Computed values

Q: What does r2SCAN give for LiSnRuO<sub>4</sub> (#74)?
A: The energy above the hull (EAH) is 71 meV/atom, the cohesive energy is 4.81 eV per atom, the DOS at E<sub>F</sub> is 0.27 per eV per atom, the unrenormalized Sommerfeld coefficient γ<sub>0</sub> is 4.48 mJ/(mol K²), the ρ is 6.06 g/cm3 and the formation energy with SOC is -1.594 eV per atom.

Q: What does r2SCAN give for Nb4Rh3Ir (Pmmm)?
A: The energy above the hull (EAH) is 45 meV/atom, the cohesive energy is 6.64 eV per atom, the DOS at E<sub>F</sub> is 0.79 per eV per atom, the unrenormalized Sommerfeld coefficient γ<sub>0</sub> is 14.88 mJ/(mol K²), the ρ is 11.55 g/cm3 and the formation energy with SOC is -0.488 eV per atom.